Computed values

r2SCANh predicts that Sr5Ir2O9 (space group P321) has a net magnetic moment of 0.00 μB per atom. HSEsol gives Ag3HgPO4 (space group C2) a formation energy of -1.08 eV per atom. AM05 gives Zr2NiPt (space group Pmc2_1) (remark: doubtful: it includes the strain energy of another functional's geometry) a formation energy of -0.75 eV per atom. r2SCAN+rVV10 predicts that amorphous Al59Y29Hf12 oxide (remark: a learned potential made the glass) has a harmonic heat capacity (500 K) of 0.626 J/(g K) and a harmonic heat capacity (600 K) of 0.653 J/(g K). HSE06 gives SrLaFeSnO6 (space group Pc) a formation energy of -2.48 eV per atom. r2SCAN+rVV10 predicts that AgCd2GaTe4 (space group I-42m) has a density of 5.86 g/cm³, an energy above competing phases of 6 meV/atom and a cohesive energy of 2.76 eV/atom. r²SCAN predicts that Fe4RhAu (space group F-43m) has a log moment slope with log volume of 0.49 and a hydrostatic bulk modulus of 183 GPa. SevenNet-l3i5 (machine-learned potential) predicts that Co3Si (space group Pm-3m) ((111) plane strained biaxially by +1.5%) has a lowest optical phonon at the zone centre (negative if imaginary) of 149.3 cm⁻¹. r2SCAN+U predicts that Ba3CuPtO6 (space group C2/c) has an energy above hull of 0.0 meV/atom, a density of 7.38 g/cm³ and a formation energy with spin-orbit coupling of -2.114 eV/atom. r2SCAN+rVV10 gives AgInS2 (space group P3m1) a field gradient Vzz (Ag) of 7.00 ×10²¹ V/m², a field gradient's asymmetry (Ag) of 0.00, a field gradient Vzz (In) of -12.6 ×10²¹ V/m², a field gradient's asymmetry (In) of 0.00, a quadrupole coupling size (In) of 236 MHz and a highest NQR line (In) of 39.3 MHz. GGA-PBEsol predicts that Nb3Mn5Co3Zn (space group P3m1) (under uniaxial strain of -1.5% in the [0001] direction) has a net magnetic moment of 0.09 μB per atom. r2SCAN+rVV10 with HSE06 band edges predicts that mercury-site lithium (LiHg) in HgTe (mercury telluride) (space group P3_221) (at the chemical potential limit most favorable to the defect) (remark: further charges may be stable) has a formation energy with Fermi level at valence band top (charge +1) of 0.50 eV and a formation energy with Fermi level at valence band top (charge -1) of 0.63 eV.